r2SCAN+rVV10 run on strontium lanthanum silver selenide (SrLaAgSe₃) [Pnma, no. 62] finished: second-order elastic constant C11 = 80.7 GPa, second-order elastic constant C12 = 23.8 GPa, second-order elastic constant C13 = 32.1 GPa, second-order elastic constant C22 = 97.9 GPa, second-order elastic constant C23 = 32.4 GPa, second-order elastic constant C33 = 64.3 GPa
r2SCAN run on Ag4AuO4 [I4/m] finished: second-order elastic constant C16 = 0.0 GPa
r2SCAN run on Na2UTe2O10 [C2/m] finished: second-order elastic constant C46 = -0.3 GPa
r2SCAN+rVV10 run on PdSnTe4 [P2/m] finished: second-order elastic constant C44 = 32.2 GPa, second-order elastic constant C55 = 25.1 GPa, second-order elastic constant C66 = 20.5 GPa, second-order elastic constant C15 = -3.5 GPa, second-order elastic constant C25 = 16.1 GPa, second-order elastic constant C35 = -11.4 GPa
r2SCAN run on SrMgPt [Pnma] finished: second-order elastic constant C44 = 39.5 GPa, second-order elastic constant C55 = 24.8 GPa, second-order elastic constant C66 = 31.7 GPa
r2SCAN+rVV10 run on C₃H₇N₃O₅ [C2/c, no. 15] finished: second-order elastic constant C11 = 21.7 GPa, second-order elastic constant C12 = 7.4 GPa, second-order elastic constant C13 = 14.4 GPa, second-order elastic constant C22 = 123 GPa, second-order elastic constant C23 = 13.3 GPa, second-order elastic constant C33 = 79.3 GPa
r2SCAN+rVV10 run on C₂₂H₂₇CoO₆Ti [P1, no. 1] finished: second-order elastic constant C24 = 3.8 GPa, second-order elastic constant C25 = 0.2 GPa, second-order elastic constant C26 = 0.9 GPa, second-order elastic constant C34 = -1.4 GPa, second-order elastic constant C35 = -2.7 GPa, second-order elastic constant C36 = -0.1 GPa
r2SCAN run on α-TeO2 [P41212] finished: second-order elastic constant C11 = 51.8 GPa, second-order elastic constant C12 = 47.2 GPa, second-order elastic constant C13 = 18.3 GPa, second-order elastic constant C33 = 89.8 GPa, second-order elastic constant C44 = 26.4 GPa, second-order elastic constant C66 = 60.6 GPa; vs measured: C11 56 GPa (paratellurite, single crystal), C12 51 GPa (paratellurite, single crystal, constant electric field), C13 22 GPa (paratellurite, single crystal, constant electric field), C33 108.5 GPa (paratellurite, 298 K), C44 26.68 GPa (tetragonal, single crystal, 298 K), C66 66 GPa (tetragonal, single crystal)
r2SCAN run on Pt-Al compound Pt₂Al₃ [P3̄m1, no. 164] finished: second-order elastic constant C11 = 271 GPa, second-order elastic constant C12 = 117 GPa, second-order elastic constant C13 = 108 GPa, second-order elastic constant C33 = 316 GPa, second-order elastic constant C44 = 88.8 GPa, second-order elastic constant C14 = -9.6 GPa
r2SCAN+U run on Zn3CoO4 [Pmn21] finished: second-order elastic constant C44 = 35.9 GPa, second-order elastic constant C55 = 36.0 GPa, second-order elastic constant C66 = 39.0 GPa
r2SCAN run on Hf-Ga compound HfGa₂ [I4₁/amd, no. 141] finished: second-order elastic constant C11 = 203 GPa, second-order elastic constant C12 = 81.8 GPa, second-order elastic constant C13 = 67.7 GPa, second-order elastic constant C33 = 192 GPa, second-order elastic constant C44 = 73.0 GPa, second-order elastic constant C66 = 88.8 GPa
r2SCAN run on Ba-Mg-Ga compound BaMg₂Ga₄ [Immm, no. 71] finished: second-order elastic constant C44 = 3.7 GPa, second-order elastic constant C55 = 18.1 GPa, second-order elastic constant C66 = 21.8 GPa
r2SCAN run on BrEu₂O₂ [C2/m, no. 12] finished: second-order elastic constant C44 = 24.3 GPa, second-order elastic constant C55 = 22.4 GPa, second-order elastic constant C66 = 25.3 GPa, second-order elastic constant C15 = 12.6 GPa, second-order elastic constant C25 = 2.1 GPa, second-order elastic constant C35 = -4.5 GPa
r2SCAN run on Ca-La-Pt compound CaLa₂Pt₉ [R3̄m, no. 166] finished: second-order elastic constant C11 = 248 GPa, second-order elastic constant C12 = 133 GPa, second-order elastic constant C13 = 118 GPa, second-order elastic constant C33 = 262 GPa, second-order elastic constant C44 = 42.9 GPa, second-order elastic constant C14 = 12.0 GPa
r2SCAN run on Y-Au-Zn-Al compound YAu₂ZnAl₂ [P3̄m1, no. 164] finished: second-order elastic constant C11 = 191 GPa, second-order elastic constant C12 = 106 GPa, second-order elastic constant C13 = 64.0 GPa, second-order elastic constant C33 = 120 GPa, second-order elastic constant C44 = 19.4 GPa, second-order elastic constant C14 = -11.0 GPa
r2SCAN run on Y-Pt-Cu-Ga compound Y₂Pt₃CuGa₄ [P4̄m2, no. 115] finished: second-order elastic constant C11 = 142 GPa, second-order elastic constant C12 = 119 GPa, second-order elastic constant C13 = 122 GPa, second-order elastic constant C33 = 179 GPa, second-order elastic constant C44 = 38.2 GPa, second-order elastic constant C66 = 27.5 GPa
r2SCAN run on Ag₂CdS₃SeSi [Cm, no. 8] finished: second-order elastic constant C44 = 21.6 GPa, second-order elastic constant C55 = 17.5 GPa, second-order elastic constant C66 = 10.6 GPa, second-order elastic constant C15 = 0.0 GPa, second-order elastic constant C25 = 1.3 GPa, second-order elastic constant C35 = 1.4 GPa
r2SCAN run on Ni-Pt-Al compound NiPt₄Al [Cmmm, no. 65] finished: second-order elastic constant C11 = 330 GPa, second-order elastic constant C12 = 193 GPa, second-order elastic constant C13 = 207 GPa, second-order elastic constant C22 = 312 GPa, second-order elastic constant C23 = 191 GPa, second-order elastic constant C33 = 326 GPa
r2SCAN run on Sr-Ag-Al compound Sr₂Ag₇Al₃ [P2/m, no. 10] finished: second-order elastic constant C44 = 31.5 GPa, second-order elastic constant C55 = 28.6 GPa, second-order elastic constant C66 = 33.0 GPa, second-order elastic constant C15 = 0.0 GPa, second-order elastic constant C25 = 1.0 GPa, second-order elastic constant C35 = 4.2 GPa
r2SCAN run on bismuth indium sulfide (Bi₃In₅S₁₂) [C2/m, no. 12] finished: second-order elastic constant C46 = 0.2 GPa
r2SCAN run on Co-Ir-Al compound CoIr₄Al₅ [P4/mmm, no. 123] finished: second-order elastic constant C11 = 415 GPa, second-order elastic constant C12 = 146 GPa, second-order elastic constant C13 = 162 GPa, second-order elastic constant C33 = 340 GPa, second-order elastic constant C44 = 146 GPa, second-order elastic constant C66 = 146 GPa
r2SCAN run on Cu2ZrTe2S [C2/m] finished: second-order elastic constant C11 = 96.9 GPa, second-order elastic constant C12 = 33.0 GPa, second-order elastic constant C13 = 31.4 GPa, second-order elastic constant C22 = 109 GPa, second-order elastic constant C23 = 30.9 GPa, second-order elastic constant C33 = 61.2 GPa
r2SCAN run on HgO₄S [Pmn2₁, no. 31] finished: second-order elastic constant C11 = 164 GPa, second-order elastic constant C12 = 60.8 GPa, second-order elastic constant C13 = 69.1 GPa, second-order elastic constant C22 = 86.4 GPa, second-order elastic constant C23 = 41.8 GPa, second-order elastic constant C33 = 93.9 GPa
r2SCAN+U run on barium calcium iron oxide (Ba₃CaFe₂O₉) [P6₃/mmc, no. 194] finished: second-order elastic constant C11 = 193 GPa, second-order elastic constant C12 = 69.5 GPa, second-order elastic constant C13 = 68.6 GPa, second-order elastic constant C33 = 202 GPa, second-order elastic constant C44 = 50.5 GPa
r2SCAN run on magnesium mercury sulfide (MgHgS₂) [Cm, no. 8] finished: second-order elastic constant C11 = 92.8 GPa, second-order elastic constant C12 = 39.5 GPa, second-order elastic constant C13 = 43.8 GPa, second-order elastic constant C22 = 89.3 GPa, second-order elastic constant C23 = 49.3 GPa, second-order elastic constant C33 = 79.4 GPa
r2SCAN+rVV10 run on sodium calcium scandium chloride (NaCaScCl₆) [P3̄1c, no. 163] finished: second-order elastic constant C11 = 48.0 GPa, second-order elastic constant C12 = 23.9 GPa, second-order elastic constant C13 = 15.6 GPa, second-order elastic constant C33 = 30.7 GPa, second-order elastic constant C44 = 12.2 GPa, second-order elastic constant C15 = 1.5 GPa
r2SCAN+U run on Bi₂CoO₈Sb [Cmmm, no. 65] finished: second-order elastic constant C44 = 50.5 GPa, second-order elastic constant C55 = 86.2 GPa, second-order elastic constant C66 = 32.2 GPa
r2SCAN+U run on HoCrO4 [I41/a] finished: second-order elastic constant C11 = 274 GPa, second-order elastic constant C12 = 144 GPa, second-order elastic constant C13 = 106 GPa, second-order elastic constant C33 = 234 GPa, second-order elastic constant C44 = 63.2 GPa, second-order elastic constant C66 = 74.6 GPa
r2SCAN run on zirconium manganese iron phosphide (ZrMnFeP₂) [I4̄m2, no. 119] finished: second-order elastic constant C11 = 393 GPa, second-order elastic constant C12 = 137 GPa, second-order elastic constant C13 = 131 GPa, second-order elastic constant C33 = 339 GPa, second-order elastic constant C44 = 117 GPa, second-order elastic constant C66 = 142 GPa
r2SCAN run on TmAu3 [Pmmn] finished: second-order elastic constant C11 = 184 GPa, second-order elastic constant C12 = 92.7 GPa, second-order elastic constant C13 = 92.8 GPa, second-order elastic constant C22 = 141 GPa, second-order elastic constant C23 = 110 GPa, second-order elastic constant C33 = 203 GPa
r2SCAN run on lanthanum platinum aluminum silicide (La₂Pt₃Al₄Si₂) [Cmmm, no. 65] finished: second-order elastic constant C44 = 56.4 GPa, second-order elastic constant C55 = 45.4 GPa, second-order elastic constant C66 = 54.5 GPa
r2SCAN+U run on Ba2YFeO5 [Cmc21] finished: second-order elastic constant C11 = 190 GPa, second-order elastic constant C12 = 58.2 GPa, second-order elastic constant C13 = 41.6 GPa, second-order elastic constant C22 = 94.8 GPa, second-order elastic constant C23 = 67.9 GPa, second-order elastic constant C33 = 82.0 GPa